{"formula": "orthorhombic Ga2RbF7", "sg": "No. 65", "xc": "SevenNet-l3i5 (machine-learned potential)", "unit-cell volume (20 atoms) [Å³]": 264.7, "volume per atom [Å³]": 13.23}
{"formula": "tetragonal SnPtCa", "sg": "No. 129", "xc": "DFT (LDA)", "unit-cell volume [Å³]": 138.1, "number of formula units Z": 2, "volume per atom [Å³]": 23.02}
{"formula": "Ba6SiGeO10", "sg": "I-42m", "xc": "DFT-PBEsol", "cell volume V (36 atoms) [Å³]": 595.6}
{"formula": "tetragonal Sn2Cd2MgTe5", "sg": "No. 119", "xc": "PET-MAD-S 1.6 (machine-learned potential)", "unit-cell volume [Å³]": 774.2, "number of formula units Z": 2}
{"formula": "hexagonal CaSb", "sg": "No. 194", "xc": "PET-MAD-S 1.6 (machine-learned potential)", "unit cell volume (Z = 2) [Å³]": 129.4}
{"formula": "Si3O5(OH)2", "sg": "C2/c", "xc": "r2SCAN+rVV10", "conventional cell volume [Å³]": 1108, "number of atoms in the cell": 96}
{"formula": "triclinic VLiNa2O4", "sg": "No. 2", "xc": "DFT-r2SCAN", "unit cell volume (Z = 2) [Å³]": 216.3, "volume per atom [Å³]": 13.52}
{"formula": "monoclinic Ga2Cd2TlK3Rb2Se8", "sg": "No. 4", "xc": "DFT-r2SCAN", "cell volume V (Z = 2) [Å³]": 1133, "volume per atom [Å³]": 31.47}
{"formula": "cubic HgLa3", "sg": "No. 221", "xc": "DFT-r2SCAN", "unit cell volume [Å³]": 126.4, "number of formula units Z": 1}
{"formula": "AlAs", "xc": "revPBE+D3", "conventional cell volume [Å³]": 179.0, "number of atoms in the cell": 8, "volume per atom [Å³]": 22.37}
{"formula": "rock salt GaN", "sg": "No. 225", "xc": "DFT-PBEsol", "volume of the unit cell [Å³]": 75.12, "number of formula units Z": 4}
{"formula": "Rb2PtS2", "sg": "Immm", "xc": "DFT-r2SCAN", "volume of the unit cell (10 atoms) [Å³]": 264.2, "volume per atom [Å³]": 26.42}
{"formula": "tetragonal Zn5Zr4Hf", "sg": "No. 123", "xc": "DFT-PBEsol", "unit cell volume [Å³]": 177.3, "number of atoms in the cell": 10, "volume per atom [Å³]": 17.73}
{"formula": "NaRh3Ga2", "sg": "P-3m1", "xc": "DFT-r2SCAN", "cell volume (6 atoms) [Å³]": 84.00}
{"formula": "Ta4NbW", "sg": "C2/m", "xc": "PET-OMAD-S (machine-learned potential)", "cell volume V [Å³]": 207.5, "number of atoms in the cell": 12, "volume per atom [Å³]": 17.29}
{"formula": "trigonal Ge2SiC", "sg": "No. 156", "xc": "optPBE-vdW", "unit cell volume [Å³]": 134.5, "number of formula units Z": 2, "volume per atom [Å³]": 16.81}
{"formula": "triclinic Cd2Zn2HgSTe4", "sg": "No. 1", "xc": "DFT-r2SCAN", "unit cell volume [Å³]": 302.2, "number of formula units Z": 1, "volume per atom [Å³]": 30.22}
{"formula": "orthorhombic Cd4P2I3", "sg": "No. 61", "xc": "revPBE+D3", "volume of the conventional unit cell (72 atoms) [Å³]": 2025}
{"formula": "tetragonal BiLiOSe", "sg": "No. 129", "xc": "r2SCAN+D3(BJ)", "unit-cell volume [Å³]": 139.3, "number of atoms in the cell": 8}
{"formula": "orthorhombic Cd4SeTe3", "sg": "No. 25", "xc": "r2SCAN+D4", "unit cell volume (8 atoms) [Å³]": 265.0, "volume per atom [Å³]": 33.13}
{"formula": "tetragonal ZrAu2Ge", "sg": "No. 123", "xc": "DFT-r2SCAN", "unit cell volume (4 atoms) [Å³]": 73.40}
{"formula": "orthorhombic Ir3Rh2Fe3", "sg": "No. 47", "xc": "DFT-r2SCAN", "unit cell volume [Å³]": 107.3, "number of atoms in the cell": 8}
{"formula": "rhombohedral GaScCO", "sg": "No. 166", "xc": "DFT-r2SCAN", "volume of the unit cell (hexagonal axes) [Å³]": 288.4, "number of atoms in the cell": 24, "volume per atom [Å³]": 12.02}
{"formula": "rhombohedral Cd2SeTe", "sg": "No. 160", "xc": "PET-OMat-S (machine-learned potential)", "unit cell volume (hexagonal axes, 12 atoms) [Å³]": 396.8, "volume per atom [Å³]": 33.07}